First-principles data

formula & space group & method & result \\
\hline
Sn7C3 & Cm & r2SCAN & cell volume V (20 atoms) 485.1 Å³ \\
CsSr$_{2}$H$_{5}$ & I4/mcm & r2SCAN & volume of the unit cell (Z = 4) 677.4 Å³; volume per atom 21.17 Å³ \\
orthorhombic Cu$_{8}$GeS$_{6}$ & - & r2SCAN & volume of the conventional unit cell (30 atoms) 475.2 Å³ \\
nickel monoaluminide & P6/mmm & MACE-MPA-0 (machine-learned potential) & unit cell volume (Z = 3) 85.42 Å³ \\
La$_{6}$AgSb$_{5}$ & C2/m & r2SCAN & unit cell volume 835.7 Å³; number of atoms in the cell 24 \\
TiTaMoCo & F-43m & MACE-MPA-0 (machine-learned potential) & volume of the conventional unit cell (Z = 4) 240.3 Å³ \\
Cu$_{6}$V$_{2}$S$_{4}$TeSe$_{3}$ & Cm & PBEsol & volume of the unit cell 648.4 Å³; number of formula units Z 2 \\
SnPtSe$_{4}$ & Imma & r2SCAN & cell volume V (Z = 4) 613.6 Å³; volume per atom 25.57 Å³ \\
ditantalum boride & I4/mcm & PBEsol & unit-cell volume 160.6 Å³; number of formula units Z 4 \\
SnVMoS$_{6}$ & P3m1 & r²SCAN+rVV10 & unit-cell volume 175.6 Å³; number of atoms in the cell 9 \\
RbSr$_{2}$Cr$_{2}$F$_{11}$ & I4/mmm & r²SCAN+U & conventional cell volume 490.9 Å³; number of atoms in the cell 32 \\
CsYIn$_{2}$I$_{4}$Br$_{2}$ & P1 & MACE-MPA-0 (machine-learned potential) & cell volume (Z = 1) 498.7 Å³ \\
Sr$_{2}$CaCoS$_{6}$ & P2$_{1}$/c & r²SCAN+rVV10 & unit cell volume 435.9 Å³; number of formula units Z 2 \\
AlVO$_{3}$ & P-1 & r²SCAN+U & volume of the conventional unit cell (10 atoms) 93.40 Å³ \\
HfNbSi$_{2}$ & Pmmm & PET-OMat-S (machine-learned potential) & unit cell volume 67.13 Å³; number of atoms in the cell 4 \\
Tl$_{2}$ClBr & Imma & PET-OMAD-S (machine-learned potential) & cell volume V 1070 Å³; number of atoms in the cell 32 \\